formula  symmetry  functional  result
CSi5  C2/m  DFT (LDA)  unit cell volume 389.3 Å³; number of formula units Z 4
WSi2C3  P3m1, no. 156  PET-MAD-S 1.6 (machine-learned potential)  unit cell volume (Z = 1) 66.31 Å³; volume per atom 11.05 Å³
Co3FeNb3B7  Cmcm, no. 63  DFT-PBE  unit cell volume 523.6 Å³; number of atoms in the cell 56
In2NSb  R3m, no. 160  PET-OMat-S (machine-learned potential)  unit cell volume (hexagonal axes) 295.8 Å³; number of formula units Z 3
Na3I2Cl  P-3m1  r²SCAN+rVV10  unit cell volume (6 atoms) 173.0 Å³
InPdSr  Pnma, no. 62  PET-OMat-S (machine-learned potential)  unit cell volume 307.4 Å³; number of formula units Z 4; volume per atom 25.61 Å³
TiCo16Zn15S32  P-4, no. 81  DFT-r2SCAN  unit cell volume 1210 Å³; number of atoms in the cell 64
AuRbCsP  Ama2, no. 40  DFT-PBEsol  unit cell volume (Z = 4) 510.3 Å³
ordered Ga0.2Al0.8P0.8As0.2  R3m, no. 160  r²SCAN+D4  unit cell volume (hexagonal axes) 622.3 Å³; number of atoms in the cell 30; volume per atom 20.74 Å³
CoSeCl  Pmmn  r²SCAN+rVV10  unit cell volume 113.2 Å³; number of atoms in the cell 6
Ga2BN2Sb  Cm  PET-OMat-S (machine-learned potential)  unit cell volume 191.1 Å³; number of formula units Z 2
SrInAlO4  Pnma  r²SCAN+rVV10  unit cell volume 403.8 Å³; number of formula units Z 4